DFT results

When Ra2NH (P-3m1, #164) is calculated with r2SCAN+rVV10, the shear modulus G is 18.5 GPa, the Young's modulus E is 46.5 GPa, the transverse contraction ratio is 0.26, the calculated density is 7.86 g cm⁻³, the bulk modulus under hydrostatic loading is 31.2 GPa and the universal anisotropy index A^U is 0.65.

When Hf4Nb6InSn4C8 (P2/m) is calculated with DFT-r2SCAN, the shear modulus G is 63 GPa and the Young's modulus E is 158 GPa.

When InGaP2 (P3m1) is calculated with DFT-r2SCAN, the shear modulus G is 42 GPa and the Young's modulus E is 107 GPa.

When NaMn2FeO6 (C2/m, #12) is calculated with r2SCAN+U, the shear modulus G is 41 GPa and the Young's modulus E is 102 GPa.

When Si(SeO3)2 (Pa-3, #205) is calculated with r2SCAN+rVV10, the shear modulus G is 58 GPa and the Young's modulus E is 139 GPa.

When Ho2GaSi (P21/m, #11) is calculated with DFT-r2SCAN, the shear modulus G is 62.4 GPa and the Young's modulus E is 151 GPa.

When BaY2Sc29S32 (P4/mmm, #123) is calculated with DFT-r2SCAN, the shear modulus G is 55 GPa and the Young's modulus E is 139 GPa.

We ran r2SCAN+rVV10 on Sr2ZnBiAs (Cmc21, #36) and found that its shear modulus G is 26.6 GPa, its Young's modulus E is 64.8 GPa, its transverse contraction ratio is 0.22, its calculated density is 5.71 g cm⁻³, its bulk modulus under hydrostatic loading is 36.9 GPa and its universal anisotropy index A^U is 0.23.

When Ni5Pt7 (Pmm2, #25) is calculated with DFT-r2SCAN, the shear modulus G is 92.6 GPa, the Young's modulus E is 244 GPa, the transverse contraction ratio is 0.32, the calculated density is 16.8 g cm⁻³, the bulk modulus under hydrostatic loading is 225 GPa and the universal anisotropy index A^U is 0.47.

We ran r2SCAN+rVV10 on Na2SnBr6 (P-31m, #162) and found that its shear modulus G is 5.2 GPa, its Young's modulus E is 13.6 GPa, its transverse contraction ratio is 0.30, its calculated density is 3.85 g cm⁻³, its bulk modulus under hydrostatic loading is 10.9 GPa and its universal anisotropy index A^U is 4.8.

When CoPTe (Pca21) is calculated with DFT-r2SCAN, the shear modulus G is 102 GPa, the Young's modulus E is 239 GPa, the transverse contraction ratio is 0.18, the calculated density is 7.21 g cm⁻³, the bulk modulus under hydrostatic loading is 123 GPa and the universal anisotropy index A^U is 0.19.

We ran r2SCAN+rVV10 on Ga5As3Te3 (Pmm2) and found that its shear modulus G is 33 GPa and its Young's modulus E is 82 GPa.

When Sr3Zr2O7 (I4/mmm, #139) is calculated with DFT-r2SCAN, the shear modulus G is 80 GPa and the Young's modulus E is 202 GPa.

We ran DFT-r2SCAN on Ir3SbO8 (Immm, #71) and found that its shear modulus G is 101 GPa and its Young's modulus E is 269 GPa.

When CaBi2HfO6 (R3, #146) is calculated with DFT-r2SCAN, the shear modulus G is 22.2 GPa, the Young's modulus E is 60.3 GPa, the transverse contraction ratio is 0.36, the calculated density is 8.12 g cm⁻³, the bulk modulus under hydrostatic loading is 65.9 GPa and the universal anisotropy index A^U is 5.8.

We ran DFT-r2SCAN on TiTa2Nb2B6 (Cmmm) and found that its shear modulus G is 227 GPa, its Young's modulus E is 537 GPa, its transverse contraction ratio is 0.18, its calculated density is 9.43 g cm⁻³, its bulk modulus under hydrostatic loading is 281 GPa and its universal anisotropy index A^U is 0.08.

We ran r2SCAN+U on ZnVO3 (P-1, #2) and found that its shear modulus G is 25.7 GPa, its Young's modulus E is 66.8 GPa, its transverse contraction ratio is 0.30, its calculated density is 3.99 g cm⁻³, its bulk modulus under hydrostatic loading is 45.5 GPa and its universal anisotropy index A^U is 2.7.

We ran DFT-r2SCAN on AlB2-type U2Ti and found that its shear modulus G is 138 GPa and its Young's modulus E is 311 GPa.

We ran DFT-r2SCAN on Ca12MgAg5 (Immm) and found that its shear modulus G is 12.1 GPa, its Young's modulus E is 31.6 GPa, its transverse contraction ratio is 0.30, its calculated density is 3.00 g cm⁻³, its bulk modulus under hydrostatic loading is 26.9 GPa and its universal anisotropy index A^U is 0.13.

When Ti2TaSe6 (C2/m, #12) is calculated with r2SCAN+rVV10, the shear modulus G is 20.1 GPa, the Young's modulus E is 51.3 GPa, the transverse contraction ratio is 0.27, the calculated density is 6.11 g cm⁻³, the bulk modulus under hydrostatic loading is 31.9 GPa and the universal anisotropy index A^U is 7.4.

When YTa2O5N (P21, #4) is calculated with DFT-r2SCAN, the shear modulus G is 96 GPa and the Young's modulus E is 248 GPa.

When Rh2ZnSn (Fm-3m, #225) is calculated with DFT-r2SCAN, the shear modulus G is 29.5 GPa, the Young's modulus E is 84.1 GPa, the transverse contraction ratio is 0.43, the calculated density is 10.8 g cm⁻³, the bulk modulus under hydrostatic loading is 192 GPa and the universal anisotropy index A^U is 48.

When Er4Rh7Sb6 (Im-3m, #229) is calculated with DFT-r2SCAN, the shear modulus G is 61.2 GPa, the Young's modulus E is 160 GPa, the transverse contraction ratio is 0.30, the calculated density is 10.7 g cm⁻³, the bulk modulus under hydrostatic loading is 136 GPa and the universal anisotropy index A^U is 0.06.

We ran DFT-r2SCAN on Ba2BiZnO6 (Fm-3m, #225) and found that its shear modulus G is 42.3 GPa, its Young's modulus E is 112 GPa, its transverse contraction ratio is 0.33, its calculated density is 7.48 g cm⁻³, its bulk modulus under hydrostatic loading is 109 GPa and its universal anisotropy index A^U is 0.84.